- La2ZnGe (space group Fm-3m): SevenNet-l3i5 (machine-learned potential) lowest ω_opt(Γ) (< 0 if imaginary) 81.18 cm^-1
- Bi1 Sb1 Se2 Te1 (space group Cm, monoclinic): DFT (LDA) (remark: doubtful: the gap is so narrow that the bands may be inverted) average electron effective mass 0.12 m0
- Li2MoSiN4 (space group I-4): r²SCAN shifted to the HSE06 gap refractive index in the long-wavelength limit 2.37, clamped-ion dielectric permittivity ε(∞) 5.63, refractive index at a wavelength of 589 nm 2.49, optical anisotropy Δn in the long-wavelength limit 0.078, Δn(589 nm) 0.085, Vd 16
- yttrium aluminum garnet (YAG), Y vacancy: r²SCAN with HSE06 band edges (-2/-3) defect level above the top of the valence band 2.73 eV, (-2/-3) defect level below the bottom of the conduction band 3.53 eV
- SnS monolayer in contact with Mo(110): r²SCAN+rVV10 (remark: the sheet didn't stay whole) work of separation without relaxation 4.40 J/m2, contact work function 4.75 eV, change in vacuum level upon adsorption of the 2D material -0.392 eV
- fcc Ag(111)/cubic LaAlO₃(110) junction: r²SCAN+rVV10 (remark: this method failed a lab check: work of separation) work of separation W_sep 0.83 J/m2
- Ba2 O9 V3(100) slab (space group P2₁, monoclinic), terminated by O (out of 3 O), with 2 O (out of 3 O) and V beneath: DFT-r2SCAN Δz of surface O (positive away from the slab center) -0.26 Å
- TiFe2Ni (space group P4/mmm): DFT-r2SCAN relative change in magnetic moment per unit volumetric strain, (dM/M)/(dV/V) 0.93, bulk modulus −V(∂P/∂V) 171 GPa
- Co1 Rh1 Si1 (space group P4/nmm, tetragonal): DFT-r2SCAN (remark: With all its spins parallel, the crystal lies 4.2 meV per spin above this order in r2SCAN, which is far more than in the model. So its spins don't follow the model, and none of these values can be relied on) Weiss temperature 909 K
- Al1 Pt2 Sr2 (space group C2/c, monoclinic): DFT-r2SCAN average Bader volume of Sr 19.4 Å3, average Bader volume of Pt 32.6 Å3, average Bader volume of Al 14.8 Å3
- Ni3 Pd3 Sn2 (space group P2₁/m, monoclinic): SG4 mean density of states in a window of roughly ±0.4 eV centred on EF 0.696 states/eV per atom
- CaB3O5(OH) (space group Pna21), (110) surface, ending in H over O and H, from the bulk band edges: DFT-r2SCAN surface IP 7.39 eV
- Cu1 Rb2 Se2 Ta1 Te2 (space group Fdd2, orthorhombic): r²SCAN+rVV10 D_calc 5.14 g/cm³, decomposition energy ΔEd (compound minus competing phases) 16 meV atom⁻¹, atomization energy per atom 3.99 eV per atom
- Ag2 Sr8 Zn1 (space group Cm, monoclinic): DFT-r2SCAN on-site magnetic moment m_Zn 0.15 Bohr magnetons
- Zr2MoO4(PO4)2 (space group Pbcn): DFT-r2SCAN n(Zr 4d) per atom summed over filled states 1.7, normalized first moment of the occupied Zr 4d projected density of states about the VBM -3.60 eV, n(Mo 4d) per atom summed over filled states 3.4, normalized first moment of the occupied Mo 4d projected density of states about the VBM -4.11 eV, n(P 3p) per atom summed over filled states 1.0, normalized first moment of the occupied P 3p projected density of states about the VBM -4.86 eV
- Ac2 Bi1 Rb3 S6 (space group C2/m, monoclinic), H interstitial defect: DFT-HSE06 (+1/-1) defect level above the top of the valence band 2.24 eV, (+1/-1) defect level below the bottom of the conduction band 1.52 eV